{"compound": "tetragonal indium monobromide", "space_group": "No. 99", "method": "r²SCAN", "unit-cell volume (2 atoms) [Å³]": 64.34}
{"compound": "Ir5Al6", "space_group": "Immm", "method": "GGA-PBEsol", "unit cell volume (22 atoms) [Å³]": 312.4}
{"compound": "orthorhombic Ga3Ir2Mg", "space_group": "No. 65", "method": "r²SCAN", "volume of the unit cell [Å³]": 213.1, "number of atoms in the cell": 12}
{"compound": "Co3Fe", "space_group": "Pm-3m", "method": "PET-OMat-S (machine-learned potential)", "unit-cell volume [Å³]": 44.25, "number of formula units Z": 1}
{"compound": "monoclinic Ti2Tl2O5", "space_group": "No. 12", "method": "r²SCAN", "cell volume (Z = 2) [Å³]": 291.6}
{"compound": "rhombohedral SnSb2Te4", "space_group": "No. 166", "method": "DFT-LDA", "unit cell volume (hexagonal axes, 21 atoms) [Å³]": 647.7}
{"compound": "Sr2Zn2TiN4", "space_group": "C2/m", "method": "r²SCAN", "unit cell volume [Å³]": 534.6, "number of formula units Z": 4}
{"compound": "tetragonal titanium(III) nitride", "space_group": "No. 139", "method": "GGA-PBEsol", "cell volume (Z = 2) [Å³]": 37.20}
{"compound": "orthorhombic In2CaI4", "space_group": "No. 62", "method": "r²SCAN", "volume of the conventional unit cell [Å³]": 1121, "number of formula units Z": 4}
{"compound": "Ni4TlPb4Bi8", "space_group": "P21", "method": "r²SCAN", "unit cell volume [Å³]": 1005, "number of atoms in the cell": 34}
{"compound": "monoclinic Ca11BaC24", "space_group": "No. 6", "method": "r2SCANh", "cell volume V [Å³]": 601.6, "number of formula units Z": 1, "volume per atom [Å³]": 16.71}
{"compound": "trigonal AlEuLiF6", "space_group": "No. 163", "method": "r²SCAN", "unit cell volume (18 atoms) [Å³]": 230.0, "volume per atom [Å³]": 12.78}
{"compound": "MgSO4", "space_group": "Cmcm", "method": "GGA-PBE", "volume of the unit cell [Å³]": 275.5, "number of formula units Z": 4, "volume per atom [Å³]": 11.48}
{"compound": "tetragonal In3SbS4", "space_group": "No. 123", "method": "r2SCAN+rVV10", "conventional cell volume [Å³]": 181.4, "number of formula units Z": 1}
{"compound": "tetragonal AgRb2Br7", "space_group": "No. 139", "method": "HSE", "volume of the unit cell [Å³]": 748.7, "number of formula units Z": 2, "volume per atom [Å³]": 37.43}
{"compound": "rhombohedral Ga2AsBi", "space_group": "No. 160", "method": "GGA-PBE", "conventional cell volume (hexagonal axes, Z = 3) [Å³]": 342.6}